{"formula": "orthorhombic NiScAlS4", "sg": "Imma, No. 74", "xc": "r2SCAN+rVV10", "unit cell volume [Å³]": 522.2, "number of atoms in the cell": 28}
{"formula": "rhombohedral Ge3Si4C3", "sg": "R3m, No. 160", "xc": "PBEsol", "unit-cell volume (hexagonal axes) [Å³]": 424.7, "number of atoms in the cell": 30}
{"formula": "rutile-type silica", "xc": "HSEsol", "unit cell volume (6 atoms) [Å³]": 45.78, "volume per atom [Å³]": 7.630}
{"formula": "monoclinic Sr2ThZrN4", "sg": "P2/m, No. 10", "xc": "r2SCAN", "cell volume V [Å³]": 131.3, "number of formula units Z": 1}
{"formula": "monoclinic LaSc6InN8", "sg": "C2/m, No. 12", "xc": "PET-OMAD-S (machine-learned potential)", "cell volume (32 atoms) [Å³]": 391.8, "volume per atom [Å³]": 12.24}
{"formula": "α-germanium monosulfide", "xc": "r2SCAN+rVV10", "volume of the unit cell [Å³]": 168.6, "number of formula units Z": 4}
{"formula": "cubic IrRhCdGa", "sg": "F-43m, No. 216", "xc": "PBEsol", "conventional cell volume (16 atoms) [Å³]": 236.7}
{"formula": "tetragonal La2PdZn", "sg": "P4/mmm, No. 123", "xc": "BLYP", "volume of the unit cell [Å³]": 108.6, "number of formula units Z": 1, "volume per atom [Å³]": 27.14}
{"formula": "CeCu2Si2", "sg": "I4/mmm", "xc": "PBE", "unit cell volume [Å³]": 164.1, "number of atoms in the cell": 10}
{"formula": "orthorhombic Na3VB6O13", "sg": "P212121, No. 19", "xc": "HSE06+D3", "unit cell volume (Z = 4) [Å³]": 949.4, "volume per atom [Å³]": 10.32}
{"formula": "orthorhombic Rb4Cu4S5", "sg": "Cmmm, No. 65", "xc": "r2SCAN", "unit cell volume [Å³]": 641.4, "number of atoms in the cell": 26}
{"formula": "rhombohedral Rb4AgH5", "sg": "R-3m, No. 166", "xc": "PBEsol", "unit-cell volume (hexagonal axes, Z = 3) [Å³]": 625.8}
{"formula": "UO", "sg": "Fm-3m", "xc": "r2SCAN+rVV10", "unit cell volume [Å³]": 114.5, "number of formula units Z": 4}
{"formula": "cubic BaSrTaNbO6", "sg": "F-43m, No. 216", "xc": "mBEEF", "volume of the unit cell (40 atoms) [Å³]": 538.1}
{"formula": "monoclinic In3Ag5S4", "sg": "Cm, No. 8", "xc": "PET-MAD-S 1.6 (machine-learned potential)", "remark": "doubtful: it relaxed to a cell whose proportions differ from the given one's by over 8%", "unit cell volume (24 atoms) [Å³]": 620.3}
{"formula": "orthorhombic CaNi2O3", "sg": "Immm, No. 71", "xc": "r2SCAN", "cell volume V [Å³]": 126.6, "number of atoms in the cell": 12}